Simulation summary

Compound	Symmetry	Case	Theory	Result
CoFeMn₁₄	P4/mmm, #123	-	DFT-r2SCAN	m(Fe) 2.61 Bohr magnetons; m(Co) 1.50 Bohr magnetons
IrNa₃Cl₆	P2₁/c, #14	Mössbauer signal from 193Ir nuclei	DFT-r2SCAN	Ir isomer shift δ (vs. Ir metal) -2.11 mm/s
3R-tungsten disulfide	R3m, #160	interstitial H atom (Hᵢ)	r2SCAN+rVV10 with HSE06 band edges	zero-phonon line for hole capture in charge state 0 1.11 eV; reorganization energy for hole capture by the q = 0 defect 0.12 eV; avg. phonon energy (h⁺ capture at q = 0) 32 meV; lower-bound Huang-Rhys factor for capture of a hole by the defect with charge 0 3.6; classical barrier ΔEb for non-radiative hole capture in the 0 charge state 2.08 eV; luminescence band maximum for radiative capture of a hole by the defect with charge 0 0.99 eV
Si5O(PO4)6	R-3	-	DFT-r2SCAN	mean onsite force constant of the silicon atoms 606 N/m; mean onsite force constant of the phosphorus atoms 1083 N/m; mean onsite force constant of the oxygen atoms 432 N/m
MgMn₅CrP₆O₂₄	P1, #1	-	r2SCAN+U	electric field gradient Vzz at Mg 2.40 ×10²¹ V/m²; quadrupole asymmetry parameter for magnesium 0.64; Mg quadrupolar coupling magnitude 11.6 MHz; highest Mg NQR frequency 3.25 MHz; electric field gradient Vzz at Cr 2.16 ×10²¹ V/m²; quadrupole asymmetry parameter for chromium 0.87
Chevrel phase Mo₆CaS₈	-	-	DFT-r2SCAN	Drude plasma energy ħΩ_p 1.53 eV; vF,rms 1.56 ×10⁵ m/s; ρλ 35.7 ×10⁻¹⁶ Ω m²; lowest Drude plasma frequency 1.46 eV; largest principal plasma frequency 1.66 eV; resistivity–mean free path product along the best axis 29.3 ×10⁻¹⁶ Ω m²
La2ScIn2	C2/m	-	DFT-r2SCAN	stiffness coefficient c11 60.8 GPa; stiffness coefficient c12 43.9 GPa; stiffness coefficient c13 29.9 GPa; stiffness coefficient c22 77.6 GPa; stiffness coefficient c23 38.6 GPa; stiffness coefficient c33 87.4 GPa
RuFeTaTi	F-43m, #216	-	DFT-r2SCAN	maximum sphere-projected spin moment 1.71 Bohr magnetons
Ge3Si6C	Cm	+3% uniaxial strain along [001]	GFN1-xTB (tight binding)	computed VBM–CBM gap 0.2 eV
Sn₃Pd₁₂Fe	P4/mmm, #123	-	DFT-r2SCAN	electric field gradient Vzz at Fe 0.79 ×10²¹ V/m²; quadrupole asymmetry parameter for iron 0.00
2H-tungsten ditelluride	-	+2% uniaxial strain along [0001], other dimensions held	TASK	computed lowest direct band-gap energy E_dir 1.165 eV
Na2BaMg(PO4)2	P-3	-	DFT-r2SCAN	mean onsite force constant of the sodium atoms 47 N/m; mean onsite force constant of the barium atoms 111 N/m; mean onsite force constant of the magnesium atoms 164 N/m; mean onsite force constant of the phosphorus atoms 1030 N/m; mean onsite force constant of the oxygen atoms 327 N/m